First-principles data

CsMnN2 [Fd-3m] was studied in r2SCAN meta-GGA, where its unit cell volume (32 atoms) equals 524.5 Å³. rhombohedral BaSr2Ag2Sn2 [R-3m] was studied in r2SCAN meta-GGA, where its unit cell volume (hexagonal axes, 21 atoms) equals 686.1 Å³. orthorhombic Cr5Fe [Cmmm] was studied in DFT (PBEsol), where its unit cell volume equals 132.7 Å³ and its number of atoms in the cell equals 12. cubic Hf4BC3 [Pm-3m] was studied in r2SCAN meta-GGA, where its unit cell volume equals 102.2 Å³ and its number of atoms in the cell equals 8. Within r2SCAN meta-GGA, trigonal Ta3CN [P3m1] is found to have a unit cell volume (Z = 1) of 62.85 Å³. tetragonal Ba2Ga7Al [P-4m2] was studied in r2SCAN meta-GGA, where its unit cell volume equals 223.7 Å³ and its number of atoms in the cell equals 10. hexagonal Hf3Cu4SiGe [P-6] was studied in r2SCAN-L, where its unit cell volume (Z = 1) equals 137.3 Å³ and its volume per atom equals 15.26 Å³. Within rev-vdW-DF2, monoclinic Hf3ZrS4Te4 [Pm] is found to have a unit cell volume (12 atoms) of 314.7 Å³ and a volume per atom of 26.22 Å³.